First-principles data

We ran HSE06+D3 on AlNbF8 (space group Amm2) (remark: doubtful: two programs disagree under rev-vdW-DF2) and found that its unit cell volume is 280.8 Å³ and its number of atoms in the cell is 20.

When Ta$_2$AlTiC$_4$ (space group P2/m, No. 10) is calculated with HSEsol, the volume of the conventional unit cell is 82.17 Å³ and the number of atoms in the cell is 8.

When Al$_2$In$_2$N$_3$As (space group Pm, No. 6) is calculated with GGA-PBEsol, the volume of the unit cell is 122.5 Å³ and the number of formula units Z is 1.

When fluorite CaF$_2$ is calculated with SCAN, the unit cell volume is 159.8 Å³, the number of formula units Z is 4 and the volume per atom is 13.32 Å³.

When ZrTe3Se (space group Ama2) is calculated with SevenNet-l3i5 (machine-learned potential), the cell volume is 623.3 Å³, the number of atoms in the cell is 20 and the volume per atom is 31.16 Å³.

When alpha-MoSi2 (space group I4/mmm) is calculated with r²SCAN, the volume of the conventional unit cell is 80.16 Å³ and the number of formula units Z is 2.

When NiGdGe (space group Pnma, No. 62) is calculated with r²SCAN, the unit-cell volume is 216.0 Å³ and the number of atoms in the cell is 12.

We ran HSEsol on TiCs$_2$F$_6$ (space group P$\bar{3}$m1, No. 164) and found that its volume of the unit cell is 163.1 Å³ and its number of formula units Z is 1.

We ran GGA-PBEsol on Ba2MgCaSe4 (space group P2/m) and found that its unit-cell volume (Z = 1) is 228.5 Å³ and its volume per atom is 28.56 Å³.

When Ge2SnN4 (space group Cc) is calculated with PET-OMat-S (machine-learned potential), the unit cell volume (28 atoms) is 361.8 Å³.

We ran r²SCAN on PaAlBa$_2$O$_6$ (space group Fm$\bar{3}$m, No. 225) and found that its cell volume V (40 atoms) is 566.4 Å³.

We ran SCAN on B2 RuZr and found that its cell volume V is 34.29 Å³, its number of atoms in the cell is 2 and its volume per atom is 17.15 Å³.

We ran MACE-MPA-0 (machine-learned potential) on TiNbRu4 (space group F-43m) and found that its cell volume V is 371.5 Å³, its number of atoms in the cell is 24 and its volume per atom is 15.48 Å³.

When AlGa$_7$S$_8$ (space group P3m1, No. 156) is calculated with MACE-MPA-0+D3(BJ) (machine-learned potential), the volume of the unit cell is 355.4 Å³ and the number of formula units Z is 1.

When LaRuRhP2 (space group #119) is calculated with SevenNet-l3i5 (machine-learned potential), the unit cell volume is 179.5 Å³ and the number of atoms in the cell is 10.

When Zn$_4$LiSb$_3$ (space group R$\bar{3}$m, No. 166) is calculated with GGA-PBE, the cell volume V (hexagonal axes) is 565.7 Å³ and the number of formula units Z is 3.

We ran rVV10 on NbHfSe$_4$ (space group P2/m, No. 10) and found that its volume of the conventional unit cell is 144.3 Å³ and its number of formula units Z is 1.

We ran GGA-PBE on Ge$_7$C (space group P3m1, No. 156) and found that its unit cell volume is 168.7 Å³ and its number of atoms in the cell is 8.

We ran HSE on In$_3$Ru (space group P4$_2$/mnm, No. 136) and found that its unit-cell volume is 356.8 Å³ and its number of atoms in the cell is 16.

We ran PBE+D3(BJ) on 2H-TaS$_2$ and found that its cell volume is 113.5 Å³ and its number of formula units Z is 2.

When AgSi$_2$Bi$_2$As (space group Cc, No. 9) is calculated with GGA-PBEsol, the volume of the conventional unit cell is 656.2 Å³ and the number of atoms in the cell is 24.

We ran r²SCAN on Bi$_2$PdZr$_6$ (space group P$\bar{6}$2m, No. 189) and found that its volume of the conventional unit cell is 204.8 Å³, its number of formula units Z is 1 and its volume per atom is 22.75 Å³.

When BiSrLi (space group Pnma, No. 62) is calculated with HSEsol, the volume of the conventional unit cell is 336.5 Å³ and the number of formula units Z is 4.

When KCuAu4S3 (space group Ibam) is calculated with r2SCAN+rVV10, the unit cell volume is 790.9 Å³ and the number of atoms in the cell is 36.

When Au$_3$Ni$_3$Mn$_2$ (space group Pmmm, No. 47) is calculated with MACE-MPA-0 (machine-learned potential), the volume of the unit cell (8 atoms) is 115.2 Å³.

When Ag$_7$Ni (space group Cmmm, No. 65) is calculated with EAM (force field), the unit cell volume (Z = 2) is 263.6 Å³.

We ran r²SCAN on Al$_3$RhS$_6$ (space group R$\bar{3}$, No. 148) and found that its conventional cell volume (hexagonal axes, Z = 3) is 525.8 Å³.

We ran GGA-PBEsol on NiRu (space group P3m1, No. 156) and found that its unit cell volume (8 atoms) is 96.48 Å³.

When SnPbSTe (space group P2$_1$/m, No. 11) is calculated with HSE, the cell volume V is 238.7 Å³, the number of atoms in the cell is 8 and the volume per atom is 29.83 Å³.

We ran PBE+D3(BJ) on ReSSe (space group P$\bar{6}$m2, No. 187) and found that its cell volume V is 107.2 Å³ and its number of formula units Z is 2.

We ran HSE on Al$_3$NiRh$_2$Ti$_2$Hf (space group Amm2, No. 38) and found that its unit cell volume (Z = 2) is 272.5 Å³.

When RhTa$_3$Ge$_2$C (space group Fd$\bar{3}$m, No. 227) is calculated with GGA-PBEsol, the volume of the conventional unit cell is 1576 Å³, the number of atoms in the cell is 112 and the volume per atom is 14.07 Å³.